When the 121Sb Mössbauer spectrum of SbBrF8 (space group Pcca) is calculated with r2SCAN+rVV10, the δ(Sb) relative to InSb is 9.82 mm/s, the signed quadrupole coupling constant (QCC) of Sb is 3.14 mm/s, the V$_{zz}$(Sb) is -7.16 ×10²¹ V/m² and the electric field gradient asymmetry η at the antimony nucleus is 0.28.
We ran r²SCAN on the 121Sb Mössbauer spectrum of La5Sn2Sb (space group I4/mcm) and found that its δ(Sb) relative to InSb is 1.33 mm/s, its signed quadrupole coupling constant (QCC) of Sb is -0.01 mm/s, its V$_{zz}$(Sb) is 0.028 ×10²¹ V/m² and its electric field gradient asymmetry η at the antimony nucleus is 0.00.
We ran r²SCAN on recoil-free γ-ray resonance absorption by antimony-121 in Pb$_{2}$TmSbO$_{6}$ (space group #148) and found that its δ(Sb) relative to InSb is 8.42 mm/s.
When recoil-free γ-ray resonance absorption by antimony-121 in Ni$_{7}$GeSb$_{2}$ (space group #139) is calculated with r²SCAN, the δ(Sb) relative to InSb is 2.13 mm/s, the signed quadrupole coupling constant (QCC) of Sb is 4.67 mm/s, the V$_{zz}$(Sb) is -10.7 ×10²¹ V/m² and the electric field gradient asymmetry η at the antimony nucleus is 0.00.
When recoil-free γ-ray resonance absorption by antimony-121 in Ca$_{2}$Pd$_{6}$Sb$_{3}$ (space group #189) is calculated with r²SCAN, the δ(Sb) relative to InSb is 1.63 mm/s, the signed quadrupole coupling constant (QCC) of Sb is -1.15 mm/s, the V$_{zz}$(Sb) is 2.62 ×10²¹ V/m² and the electric field gradient asymmetry η at the antimony nucleus is 0.32.
We ran r2SCAN+rVV10 on the 121Sb Mössbauer spectrum of Ba6AlSb2 (space group P-62m) and found that its δ(Sb) relative to InSb is 1.12 mm/s, its signed quadrupole coupling constant (QCC) of Sb is -1.50 mm/s, its V$_{zz}$(Sb) is 3.42 ×10²¹ V/m² and its electric field gradient asymmetry η at the antimony nucleus is 0.00.
We ran r2SCAN+rVV10 on recoil-free γ-ray resonance absorption by antimony-121 in SrSbTe$_{2}$F (space group #129) and found that its δ(Sb) relative to InSb is -4.90 mm/s.
We ran r2SCAN+rVV10 on recoil-free γ-ray resonance absorption by antimony-121 in Y$_{6}$Sb$_{2}$PTe$_{3}$ (space group #12) and found that its δ(Sb) relative to InSb is 1.68 mm/s, its signed quadrupole coupling constant (QCC) of Sb is -0.81 mm/s, its V$_{zz}$(Sb) is 1.85 ×10²¹ V/m² and its electric field gradient asymmetry η at the antimony nucleus is 0.92.